Task: estimate the DFT (r2SCAN) result for the bismuth magnesium manganese oxide Bi2MgMnO6 (P21/c).
Answer: net magnetization 0.00 μB per atom

Task: estimate the r²SCANh result for Cd2GaNbO6 (P21/c).
Answer: net magnetization 0.00 μB per atom

Q: What does r²SCAN+rVV10 give for InSiTe3 (P-31m)?
A: The net magnetization is 0.00 μB per atom.

Task: estimate the DFT (r2SCAN) result for FeZnGa2 intermetallic (P42/mnm).
Answer: net magnetization 0.00 μB per atom

Task: estimate the r²SCAN+rVV10 result for C10H11MnO3 (P21/m).
Answer: net magnetization 0.00 μB per atom

Q: What does DFT (r2SCAN) give for Al2As5Ga3S5Zn5 (Pmm2)?
A: The net magnetization is 0.00 μB per atom.

Task: estimate the DFT (r2SCAN) result for the copper chromium sulfide Cu3CrS4 (P-43m).
Answer: net magnetization 0.12 μB per atom

Task: estimate the DFT (r2SCAN) result for the hafnium cobalt aluminum germanide Hf3CoAl3Ge2 (P-62m).
Answer: net magnetization 0.15 μB per atom

Q: What does hybrid DFT (HSE06) give for Co2ZnSn intermetallic (I4/mmm)?
A: The net magnetization is 0.84 μB per atom.

Q: What does DFT (r2SCAN) give for CaO5RuSi (C2/c)?
A: The net magnetization is 0.00 μB per atom.

Q: What does DFT (r2SCAN) give for RbOsSbO6 (Imma)?
A: The net magnetization is 0.00 μB per atom.

Task: estimate the DFT (LDA) result for MgTaCo2 intermetallic (Fm-3m) (using the MgTaIr2 cell parameters).
Answer: net magnetization 0.22 μB per atom

Task: estimate the r²SCAN+rVV10 result for CrTeSe (P21/m).
Answer: net magnetization 0.84 μB per atom

Task: estimate the DFT (r2SCAN) result for the barium indium aluminum silicide BaInAlSi (Ibca).
Answer: net magnetization 0.00 μB per atom

Q: What does hybrid DFT (HSE06) give for the lanthanum vanadium oxide LaV2O6 (C2/m) (+3% (010) biaxial strain, out-of-plane dimension fixed)?
A: The net magnetization is 0.11 μB per atom.

Q: What does r²SCAN+U give for CaAgCoF6 (Pc) (remark: the magnetic order is undecided)?
A: The net magnetization is 0.00 μB per atom.

Q: What does r²SCAN+U give for the calcium chromium fluoride CaCrF5 (Immm)?
A: The net magnetization is 0.00 μB per atom.

Task: estimate the DFT (r2SCAN) result for Y2Nb2Ge2C (I4/mmm).
Answer: net magnetization 0.04 μB per atom

Task: estimate the DFT (r2SCAN) result for the yttrium copper silicide YCu2Si (P63/mmc).
Answer: net magnetization 0.00 μB per atom

Task: estimate the DFT (r2SCAN) result for CaLa2Bi2 intermetallic (Pnma).
Answer: net magnetization 0.37 μB per atom

Q: What does r²SCAN+rVV10 give for LiTlHPO3 (C2)?
A: The net magnetization is 0.00 μB per atom.

Q: What does DFT (r2SCAN) give for Y11In9Ga4 (Cmmm)?
A: The net magnetization is 0.00 μB per atom.

Q: What does DFT (r2SCAN) give for the calcium niobium oxide Ca3NbO5 (P21)?
A: The net magnetization is 0.00 μB per atom.

Q: What does r²SCAN+rVV10 give for the sodium manganese chromium telluride Na2MnCrTe4 (P2/m)?
A: The net magnetization is 0.88 μB per atom.